Computed values

GdCo2 in Fd-3m, (111) surface; r2SCAN; surface energy per unit area 1.32 J/m2
NpAu₂Si₂(100) surface in I4/mmm, slab thickness = 8.3 Å; LDA (remark: doubtful: it includes the strain energy of another functional's geometry); surface energy per unit area 1.58 J/m2
La₂Rh₂Sn(31-1) surface in C2/c; r2SCAN; surface energy per unit area 0.96 J/m2
Sr2CrNbO6 in P63/mmc, (11-20) surface; r2SCAN+U; surface energy per unit area 1.32 J/m2
AgZnInTe3 in C2221, (021) surface; r2SCAN+rVV10; surface energy per unit area 0.46 J/m2
MgIn₂GeN₄(230) surface in Pmn2₁; r2SCAN+rVV10; surface energy per unit area 1.83 J/m2
Ba2Y3Ge4 in Pnma, (101) surface; r2SCAN; surface energy per unit area 0.75 J/m2
LaThGe₂MoN₇(221) surface in Cmm2; r2SCAN (remark: may be polar); surface energy per unit area 1.29 J/m2
SrCuCo₂F₈(100) surface in Cmmm, slab thickness = 10.2 Å; PBEsol; surface energy per unit area 0.56 J/m2
CuGaSi2P4 in I-42m, (211) surface; r2SCAN+rVV10; surface energy per unit area 1.21 J/m2
Ba3ZnON2 in P4/mmm, (100) surface, ending in half a plane of Ba2O over BaZnN2; r2SCAN (remark: The ionisation energy lies outside the usual range, so it may be wrong); surface energy per unit area 0.53 J/m2
lithium sulfide (Li₂S) in P6₃/mmc, (11-20) face, slab thickness = 9.7 Å; PBEsol; surface energy per unit area 0.51 J/m2
Na4MgWO6 in C2/c, (132) surface; r2SCAN+rVV10; surface energy per unit area 0.96 J/m2
Ag₂AuVS₄(100) surface in I-42m, slab thickness = 13.8 Å; PBEsol; surface energy per unit area 0.22 J/m2
FePtPdNi in I-4m2, (100) surface, 7.6 Å film; PET-OMat-S (machine-learned potential); surface energy per unit area 1.94 J/m2
Ag₂HgGeTeSe₃(111) surface in Cm; r2SCAN+rVV10; surface energy per unit area 0.39 J/m2
Ca₃CdO₄(001) surface in Pmmn; r2SCAN; surface energy per unit area 0.84 J/m2
Ni₅Ir(310) surface in C2/m; r2SCAN; surface energy per unit area 2.12 J/m2
Ir₂InSb(11-20) surface in P-6m2; r2SCAN; surface energy per unit area 1.44 J/m2
LaPdAl3 in I4mm, (001) surface; r2SCAN; surface energy per unit area 1.38 J/m2
ThCr2Si2-type PuCo₂Si₂(101) surface, terminated by half a plane of Pu over Co; r2SCAN; surface energy per unit area 2.07 J/m2
L12 Cu₃Ag(221) surface in Pm-3m; r2SCAN; surface energy per unit area 1.43 J/m2
SrZnO2 in I-42d, (101) surface; r2SCAN (remark: perhaps lowered by a distortion); surface energy per unit area 0.94 J/m2
AgGaTe2 in I-42d, (102) surface; r2SCAN; surface energy per unit area 0.31 J/m2